Simulation summary

Calculations on holes in OsAl2 (space group I4/mmm) with r2SCAN + SOC (remark: The undoped crystal's own electrons and holes change the coefficient by 10 μV/K or more up to 10¹⁸ per cm³ at 600 K and up to 10¹⁹ at 900 K, and the second set's often at heavier doping and lower temperature too. Those values hang on the gap, and on giving electrons and holes the same relaxation time. HSE06 gives these bands a gap of 1.05 eV) yield an absolute Seebeck coefficient S(T = 900 K) at doping level N = 1e+18 cm⁻³ of 191 μV K⁻¹, an absolute Seebeck coefficient S(T = 900 K) at doping level N = 1e+19 cm⁻³ of 308 μV K⁻¹, an absolute Seebeck coefficient S(T = 900 K) at doping level N = 1e+20 cm⁻³ of 232 μV K⁻¹ and an absolute Seebeck coefficient S(T = 900 K) at doping level N = 1e+21 cm⁻³ of 114 μV K⁻¹.

Calculations on holes in BaCaTa2O7 (space group Immm, #71) with r2SCAN + SOC yield an absolute Seebeck coefficient S(T = 900 K) at doping level N = 1e+18 cm⁻³ of 734 μV K⁻¹, an absolute Seebeck coefficient S(T = 900 K) at doping level N = 1e+19 cm⁻³ of 535 μV K⁻¹, an absolute Seebeck coefficient S(T = 900 K) at doping level N = 1e+20 cm⁻³ of 337 μV K⁻¹ and an absolute Seebeck coefficient S(T = 900 K) at doping level N = 1e+21 cm⁻³ of 142 μV K⁻¹.

Calculations on holes in Na2UTe2O10 (space group C2/m, #12) with r2SCAN + SOC (remark: The holes are so heavy that they may hop rather than move in bands, which the calculation assumes) yield an absolute Seebeck coefficient S(T = 900 K) at doping level N = 1e+18 cm⁻³ of 845 μV K⁻¹, an absolute Seebeck coefficient S(T = 900 K) at doping level N = 1e+19 cm⁻³ of 646 μV K⁻¹, an absolute Seebeck coefficient S(T = 900 K) at doping level N = 1e+20 cm⁻³ of 448 μV K⁻¹ and an absolute Seebeck coefficient S(T = 900 K) at doping level N = 1e+21 cm⁻³ of 250 μV K⁻¹.

With HSE06 + SOC, we obtain for electrons in CdCl2-type NiO2 an absolute Seebeck coefficient S(T = 900 K) at doping level N = 1e+18 cm⁻³ of -790 μV K⁻¹, an absolute Seebeck coefficient S(T = 900 K) at doping level N = 1e+19 cm⁻³ of -591 μV K⁻¹, an absolute Seebeck coefficient S(T = 900 K) at doping level N = 1e+20 cm⁻³ of -394 μV K⁻¹ and an absolute Seebeck coefficient S(T = 900 K) at doping level N = 1e+21 cm⁻³ of -206 μV K⁻¹.

Calculations on electrons in RbErO2 (space group R-3m, #166) with r2SCAN + SOC yield an absolute Seebeck coefficient S(T = 900 K) at doping level N = 1e+18 cm⁻³ of -670 μV K⁻¹, an absolute Seebeck coefficient S(T = 900 K) at doping level N = 1e+19 cm⁻³ of -472 μV K⁻¹, an absolute Seebeck coefficient S(T = 900 K) at doping level N = 1e+20 cm⁻³ of -278 μV K⁻¹ and an absolute Seebeck coefficient S(T = 900 K) at doping level N = 1e+21 cm⁻³ of -111 μV K⁻¹.

With HSE06 + SOC, we obtain for holes in BaAl2P2 (space group P2_1/c, #14) an absolute Seebeck coefficient S(T = 900 K) at doping level N = 1e+18 cm⁻³ of 689 μV K⁻¹, an absolute Seebeck coefficient S(T = 900 K) at doping level N = 1e+19 cm⁻³ of 491 μV K⁻¹, an absolute Seebeck coefficient S(T = 900 K) at doping level N = 1e+20 cm⁻³ of 293 μV K⁻¹ and an absolute Seebeck coefficient S(T = 900 K) at doping level N = 1e+21 cm⁻³ of 106 μV K⁻¹.

With r2SCAN + SOC, we obtain for electrons in ErP (space group Fm-3m) (remark: The undoped crystal's own electrons and holes change the coefficient by 10 μV/K or more up to 10²⁰ per cm³ at 300 K, up to 10²⁰ at 600 K and up to 10²¹ at 900 K, and the second set's often at heavier doping and lower temperature too. Those values hang on the overlap, and on giving electrons and holes the same relaxation time. r2SCAN can close a real gap. In the DFT code and without spin-orbit coupling, HSE06 gives these bands no gap) an absolute Seebeck coefficient S(T = 900 K) at doping level N = 1e+18 cm⁻³ of -13 μV K⁻¹, an absolute Seebeck coefficient S(T = 900 K) at doping level N = 1e+19 cm⁻³ of -14 μV K⁻¹, an absolute Seebeck coefficient S(T = 900 K) at doping level N = 1e+20 cm⁻³ of -17 μV K⁻¹ and an absolute Seebeck coefficient S(T = 900 K) at doping level N = 1e+21 cm⁻³ of -36 μV K⁻¹.

Calculations on holes in Na2TiO3 (space group C2/c, #15) with HSE06 + SOC yield an absolute Seebeck coefficient S(T = 900 K) at doping level N = 1e+18 cm⁻³ of 843 μV K⁻¹, an absolute Seebeck coefficient S(T = 900 K) at doping level N = 1e+19 cm⁻³ of 645 μV K⁻¹, an absolute Seebeck coefficient S(T = 900 K) at doping level N = 1e+20 cm⁻³ of 447 μV K⁻¹ and an absolute Seebeck coefficient S(T = 900 K) at doping level N = 1e+21 cm⁻³ of 256 μV K⁻¹.

With hybrid DFT (HSE06), we obtain for electrons in LiErGe (space group P-62m, #189) an absolute Seebeck coefficient S(T = 900 K) at doping level N = 1e+18 cm⁻³ of -28 μV K⁻¹, an absolute Seebeck coefficient S(T = 900 K) at doping level N = 1e+19 cm⁻³ of -31 μV K⁻¹, an absolute Seebeck coefficient S(T = 900 K) at doping level N = 1e+20 cm⁻³ of -51 μV K⁻¹ and an absolute Seebeck coefficient S(T = 900 K) at doping level N = 1e+21 cm⁻³ of -41 μV K⁻¹.

With r2SCAN + SOC, we obtain for holes in AlZrSbO6 (space group P4_2nm, #102) an absolute Seebeck coefficient S(T = 900 K) at doping level N = 1e+18 cm⁻³ of 708 μV K⁻¹, an absolute Seebeck coefficient S(T = 900 K) at doping level N = 1e+19 cm⁻³ of 510 μV K⁻¹, an absolute Seebeck coefficient S(T = 900 K) at doping level N = 1e+20 cm⁻³ of 313 μV K⁻¹ and an absolute Seebeck coefficient S(T = 900 K) at doping level N = 1e+21 cm⁻³ of 135 μV K⁻¹.

Calculations on electrons in chopinite Mg3(PO4)2 (space group P21/c) with r2SCAN + SOC yield an absolute Seebeck coefficient S(T = 900 K) at doping level N = 1e+18 cm⁻³ of -541 μV K⁻¹, an absolute Seebeck coefficient S(T = 900 K) at doping level N = 1e+19 cm⁻³ of -345 μV K⁻¹ and an absolute Seebeck coefficient S(T = 900 K) at doping level N = 1e+20 cm⁻³ of -162 μV K⁻¹.

Calculations on electrons in ordered CdTe0.25Se0.75 (space group P-43m, #215) with HSE06 + SOC yield an absolute Seebeck coefficient S(T = 900 K) at doping level N = 1e+18 cm⁻³ of -360 μV K⁻¹ and an absolute Seebeck coefficient S(T = 900 K) at doping level N = 1e+19 cm⁻³ of -177 μV K⁻¹.

With r2SCAN + SOC, we obtain for electrons in Al(OH)2Cl·2H2O (space group C2/c) an absolute Seebeck coefficient S(T = 900 K) at doping level N = 1e+18 cm⁻³ of -545 μV K⁻¹, an absolute Seebeck coefficient S(T = 900 K) at doping level N = 1e+19 cm⁻³ of -348 μV K⁻¹ and an absolute Seebeck coefficient S(T = 900 K) at doping level N = 1e+20 cm⁻³ of -164 μV K⁻¹.

Calculations on electrons in LaBiO4 (space group I4_1/a, #88) with r2SCAN + SOC yield an absolute Seebeck coefficient S(T = 900 K) at doping level N = 1e+18 cm⁻³ of -556 μV K⁻¹, an absolute Seebeck coefficient S(T = 900 K) at doping level N = 1e+19 cm⁻³ of -359 μV K⁻¹, an absolute Seebeck coefficient S(T = 900 K) at doping level N = 1e+20 cm⁻³ of -177 μV K⁻¹ and an absolute Seebeck coefficient S(T = 900 K) at doping level N = 1e+21 cm⁻³ of -63 μV K⁻¹.

With r2SCAN + SOC, we obtain for holes in ordered SrTe0.8Se0.2 (space group I4/mmm, #139) an absolute Seebeck coefficient S(T = 900 K) at doping level N = 1e+18 cm⁻³ of 602 μV K⁻¹, an absolute Seebeck coefficient S(T = 900 K) at doping level N = 1e+19 cm⁻³ of 404 μV K⁻¹, an absolute Seebeck coefficient S(T = 900 K) at doping level N = 1e+20 cm⁻³ of 216 μV K⁻¹ and an absolute Seebeck coefficient S(T = 900 K) at doping level N = 1e+21 cm⁻³ of 81 μV K⁻¹.

Calculations on holes in CaAg2SnS4 (space group I-42m) with HSE06 + SOC yield an absolute Seebeck coefficient S(T = 900 K) at doping level N = 1e+18 cm⁻³ of 794 μV K⁻¹, an absolute Seebeck coefficient S(T = 900 K) at doping level N = 1e+19 cm⁻³ of 596 μV K⁻¹, an absolute Seebeck coefficient S(T = 900 K) at doping level N = 1e+20 cm⁻³ of 399 μV K⁻¹ and an absolute Seebeck coefficient S(T = 900 K) at doping level N = 1e+21 cm⁻³ of 210 μV K⁻¹.